monoclinic GaTe | HSE06+D3 | Debye temperature (Θ_D) 201 K; vs measured: Debye temperature = 158 K (monoclinic)
hcp Tm | r²SCANh (remark: perhaps far from converged in the k-mesh) | Debye temperature (Θ_D) 212 K; vs measured: Debye temperature = 200 K (0 K, from elastic constants)
V8MoCr2 in C2/m | r2SCAN (remark: metallic, and in good metals electrons carry most of the heat) | Debye temperature (Θ_D) 351 K | minimum lattice contribution to the thermal conductivity 1.0 W m⁻¹ K⁻¹
A15 Nb₃Au | B3LYP | Debye temperature (Θ_D) 292 K; vs measured: Debye temperature = 280 K (A15, calorimetric)
Ba2NiWO6 in Fm-3m | r²SCAN0 | Debye temperature (Θ_D) 457 K
LiAlO2 in P41212 | r²SCANh | Debye temperature (Θ_D) 697 K; vs measured: LiAlO2 (phase not stated): Debye temperature = 676 K (calorimetric, low-temperature heat capacity)
K4Si23 in Pm-3n | B3LYP | Debye temperature (Θ_D) 569 K; vs measured: Debye temperature = 577 K (type-I clathrate)